First-principles data

We ran r²SCAN on Ga on Zr's site next to Y on Zr's site in monoclinic ZrO2 (P21/c) (remark: the host may rearrange around Ga_Zr–Y_Zr(0)) and found that its metastable transition level above valence band (0/-1) is 0.75 eV.
We ran r2SCAN+rVV10 on a cubic LaTe(100)/cubic NaF(100) stack, fit 2 (remark: this method failed a lab check: work of separation) and found that its work of separation is 0.298 J/m².
We ran r2SCAN shifted to the HSE06 gap on Ca2TeO5 (C2/c) and found that its refractive index at 589 nm (nearly perpendicular to the ab plane) is 1.84, its refractive index at 589 nm (along b) is 1.85 and its refractive index at 589 nm (at 6° from a) is 1.87.
We ran r²SCAN on Sr2Mg3Ga (R-3m) and found that its mean Bader charge (Sr) is 1.19 e, its mean Bader charge (Mg) is -0.08 e and its mean Bader charge (Ga) is -2.14 e.
We ran r2SCAN+rVV10 with HSE06 band edges on Cr(110)/ML GeSe (remark: the sheet didn't stay whole; this method failed a lab check: a barrier's change between two contacts, against spectra) and found that its electron barrier is 0.926 eV and its hole barrier is 0.945 eV.
When B2 ZrRu (Pm-3m) is calculated with LDA (VWN), the density of states within about 0.4 eV of the Fermi level is 0.406 states/eV per atom.
We ran HSE06 on YZr4O9(10-1) (P1) (terminated by 4 O over Zr, from the bulk band edges) and found that its surface ionization energy is 2.95 eV.
When SrHBr3 (Pna2_1) is calculated with r2SCAN+rVV10 shifted to the HSE06 gap, the onset of direct absorption at 1 per μm is 5.84 eV, the theoretical onset above band gap is 0.26 eV, the onset of direct absorption at 10 per μm is 6.28 eV, the direct absorption at 589 nm is 0.00 per μm and the efficiency of an ideal solar cell 0.5 μm thick by direct absorption is 0.0 %.
We ran r2SCAN+rVV10 on Ni3GeTe2 (P6_3/mmc) and found that its layer strain when freed is -0.2 %, its layer spacing in the crystal is 8.24 Å and its shortest contact between layers is 3.84 Å.
We ran r²SCAN on Ca47MoSn16O16 (I4/mmm) and found that its net moment is 0.00 μB/atom.
We ran r2SCAN shifted to the HSE06 gap on BaMoO4 (P2_1/m) and found that its refractive index at 589 nm (along b) is 1.92, its refractive index at 589 nm (at 24° from a) is 1.95 and its refractive index at 589 nm (at 15° from c) is 2.01.
We ran r2SCAN+U on CsBaMnO4 (Pnma) and found that its mean Bader basin volume (Cs) is 30.6 Å³, its mean Bader basin volume (Ba) is 24.6 Å³, its mean Bader basin volume (Mn) is 7.5 Å³ and its mean Bader basin volume (O) is 16.0 Å³.
We ran r2SCAN+U+rVV10 on Na2SrMnI6 (R3) and found that its sizes of spin moments (with spin-orbit coupling, Mn) is 4.65 μB.
We ran r²SCAN on Y6RuO12 (R-3) and found that its energy of formation is -3.28 eV/atom.
We ran SCAN+rVV10 on SrPdO3 (P6_322) (remark: doubtful) and found that its mean electron mass is 2.10 m_e.
When KCeAuSe3 (Cmcm) is calculated with HSE06, the theoretical least direct gap is 1.56 eV, the theoretical band gap with spin-orbit coupling is 1.23 eV and the theoretical least direct gap with spin-orbit coupling is 1.40 eV.
We ran r²SCAN on BeB2S4 (I-4) and found that its energy of formation is -0.67 eV/atom.
When Ca2Au3In5 (Cmc2_1) is calculated with r²SCAN, the resistivity times mean free path along worst axis is 43.7 ×10⁻¹⁶ Ω m².
When Si2CGe (P6_3mc) ((0001) plane strained biaxially by -1.5%) is calculated with r²SCAN, the strain normal to the (0001) plane is 0.655 %.
When RbMoCl6 (Cm) is calculated with r2SCAN+U+rVV10, the theoretical band gap is 1.06 eV.
We ran r2SCAN+rVV10 on VBi (Pmma) and found that its energy of formation is 0.05 eV/atom.
We ran r²SCAN on Sc3Co2Si2 (Pbcm) and found that its states at the Fermi level is 0.66 per eV per atom.
We ran r2SCAN+U on Li5CoCl8 (Cmmm) and found that its electron density of states mass is 8.7 m_e, its effective density of conduction states at 300 K is 6.4e+20 per cm³, its distance to the next conduction band is 0.01 eV, its hole mass is 3.6 m_e, its hole density of states mass is 6.3 m_e and its effective density of valence states at 300 K is 3.9e+20 per cm³.
We ran r²SCAN on NbIr on AlGaAs2(001) and found that its interface energy is 1.04 J/m².
When Ca2Mg3Ir2 (C2/m) is calculated with r²SCAN, the field gradient Vzz (Ca) is -3.01 ×10²¹ V/m², the field gradient's asymmetry (Ca) is 0.54, the quadrupole coupling size (Ca) is 2.97 MHz and the highest NQR line (Ca) is 0.616 MHz.
When CaCrO(PO4) (C2/c) (at 600 K) is calculated with r2SCAN+U, the frequency below which heat is carried in 100 nm grains (50%) is 150 cm-1 and the frequency below which heat is carried in 100 nm grains (90%) is 718 cm-1.
We ran r²SCAN on Ba2CaZn (P4/mmm) and found that its resistivity times mean free path along worst axis is 24.6 ×10⁻¹⁶ Ω m² and its spin polarisation of current is -5 %.
We ran r2SCAN+rVV10 and r2SCAN on Ba2BiInS5 (Cmc21) and found that its largest longitudinal e is 0.34 C/m², its largest longitudinal d is 6.4 pC/N, its largest shear d is 13.1 pC/N, its size of hydrostatic d is 2.7 pC/N, its largest longitudinal g is 49.5 mV m/N and its largest thickness coupling k2 is 0.6 %.
When recoil-free γ-ray resonance absorption by antimony-121 in Pd8SiSb2 (C2/m) is calculated with r²SCAN, the isomer shift against InSb (Sb) is 1.72 mm/s, the quadrupole coupling (Sb) is 1.18 mm/s, the field gradient Vzz (Sb) is -2.69 ×10²¹ V/m² and the field gradient's asymmetry (Sb) is 0.90.
When ordered Mg0.75Zn0.25O (P-43m) is calculated with r2SCAN+U, scaled to measurement, the energy of Mn²⁺'s emission from r2SCAN+U is 2.52 eV.
When VPt7Ge2 (I4/mmm) is calculated with r²SCAN, the states at Fermi level with spin-orbit coupling is 0.48 per eV per atom.
We ran r²SCAN on Ti5AlSb3 (P6_3/mcm) and found that its absorption of a small sphere in water (400 to 700 nm) is 16 μm²/μm³ and its absorption of a small sphere in water (700 to 1350 nm) is 5.3 μm²/μm³.